First-principles data

According to SOGGA, Cs2SrMnBr6 (P-3m1) (remark: other calculations of this phase find no net moment) has a magnetic moment of 5.0 μB/formula unit.
At the HSE06 level, Ca4SnO6 (R-3c) shows a M_tot per f.u. of 0.00 Bohr magnetons.
According to LDA, Nb3Co2Al3 (P-62m) has a net moment per formula unit of 0.00 μB.
At the r²SCAN level, ScTiVN3 (Imm2) shows a magnetic moment of 0.00 μB/formula unit.
At the BEEF-vdW level, VSn4Se10 (P-3m1) (remark: another spin order may be lower) shows a total magnetic moment per formula unit of 1.25 μB.
At the r²SCAN+U level, MgNi2O4 (Imma) shows a magnetic moment of 0.00 μB per formula unit.
According to r²SCAN, HfSnO3 (P21/c) has a total magnetic moment of 0.00 μB per formula unit.
According to r²SCAN, HfSnO4 (P2/c) has a total spin moment of 0.00 μB/formula unit.
According to r²SCAN, Tm4NiAl (F-43m) (remark: 4f moments left out) has a magnetic moment of 0.00 μB per formula unit.
At the r²SCAN level, HoZrN2 (R-3m) (remark: 4f moments left out) shows a net magnetic moment of 0.00 μB per formula unit.
At the HSE06+D3(BJ) level, Pr2O2Se (praseodymium oxyselenide) (P-3m1) (remark: other calculations of this phase find no net moment) shows a total spin moment of 4.0 μB per formula unit.
According to r²SCAN+U, CoSO4 (cobalt(II) sulfate) (Pmn2_1) has a total spin moment per formula unit of 0.00 μB.
According to r²SCAN, Ba8Ag2P (C2/m) has a magnetic moment per formula unit of 0.00 μB.
At the r²SCAN level, PbBi2ThSi3O12 (P2_13) shows a magnetic moment per formula unit of 0.00 μB.
According to PBEsol, BaSr2FeO5 (Immm) (remark: doubtful: the k-mesh, or the interpolation on it, may be too coarse) has a net magnetic moment of 2.75 μB/formula unit.
At the r²SCAN level, Ni10Zn8PbTe2 (I4/mmm) shows a total magnetic moment of 0.00 μB per formula unit.